compound & space group & method & remark & result \\
\hline
orthorhombic Ba$_3$La$_2$Cr$_2$Ti$_3$O$_{15}$ & No. 65 & r2SCAN & - & mean local plus induced spin moment per Cr atom 2.93 μB \\
triclinic CrB$_6$H$_{16}$ & No. 2 & r2SCAN+rVV10 & - & mean local plus induced spin moment per Cr atom 4 μB \\
monoclinic lithium titanium pyrophosphate & No. 4 & r2SCAN+U & - & mean local plus induced spin moment per Ti atom 1 μB \\
monoclinic CuReCl$_6$ & No. 12 & r2SCAN & - & mean local plus induced spin moment per Cu atom 0.70 μB; mean local plus induced spin moment per Re atom 2.69 μB \\
monoclinic potassium tetrafluoroargentate(II) & - & r2SCAN & - & mean local plus induced spin moment per Ag atom 1 μB \\
FrEuCl3 & P4/mbm & r2SCAN+U & - & mean local plus induced spin moment per Eu atom 6.96 μB \\
Li2AgIrCl8 & P-1 & r2SCAN & - & mean local plus induced spin moment per Ir atom 0.51 μB \\
orthorhombic CuNiPt$_2$O$_6$ & No. 65 & r2SCAN+U & - & mean local plus induced spin moment per Cu atom 1 μB \\
tetragonal ScZrFe$_2$ & No. 123 & r2SCAN & - & mean local plus induced spin moment per Fe atom 1.36 μB \\
tetragonal NaGdMo$_2$O$_8$ & No. 82 & r2SCAN & - & mean local plus induced spin moment per Gd atom 7 μB \\
NbVRh2 & P4/mmm & r2SCAN & With all its spins parallel, the crystal lies 6.7 meV per spin above this order in r2SCAN, which is far more than in the model. So its spins don't follow the model, and none of these values can be relied on & mean local plus induced spin moment per V atom 1.08 μB \\
trigonal BiMgRuO$_6$ & No. 163 & r2SCAN & - & mean local plus induced spin moment per Ru atom 2.6 μB \\
trigonal Cu$_2$AlCrO$_4$ & No. 164 & r2SCAN & - & mean local plus induced spin moment per Cr atom 2.92 μB \\
SrGaWO5 & C2/c & r2SCAN+U & - & mean local plus induced spin moment per W atom 1 μB \\
monoclinic CoCr$_2$Se$_3$S & No. 8 & r2SCAN & - & mean local plus induced spin moment per Co atom 2.7 μB \\
tetragonal FeRuO$_4$ & No. 109 & r2SCAN & - & mean local plus induced spin moment per Fe atom 4.48 μB; mean local plus induced spin moment per Ru atom 2.34 μB \\
cubic AgCu$_3$Ni$_4$O$_{12}$ & No. 204 & r2SCAN & - & mean local plus induced spin moment per Ni atom 0.53 μB \\
monoclinic dimanganese diphosphate & No. 14 & r2SCAN+U & - & mean local plus induced spin moment per Mn atom 5 μB \\
orthorhombic SrCaMnTiO$_6$ & No. 28 & r2SCAN+U & - & mean local plus induced spin moment per Mn atom 3 μB \\
Ba3MgRuIrO9 & P-3m1 & r2SCAN & - & mean local plus induced spin moment per Ru atom 2.71 μB; mean local plus induced spin moment per Ir atom 1.68 μB \\
HoCoB5O10 & P21/c & r2SCAN+U & - & mean local plus induced spin moment per Co atom 3 μB \\
Na2TcF7 & C2/c & r2SCAN & - & mean local plus induced spin moment per Tc atom 2 μB \\
IrO$_6$Sr$_3$Zn & C2/c, No. 15 & r2SCAN & - & mean local plus induced spin moment per Ir atom 1 μB \\
monoclinic ZnVO(PO$_4$) & No. 15 & r2SCAN+U & - & mean local plus induced spin moment per V atom 2 μB \\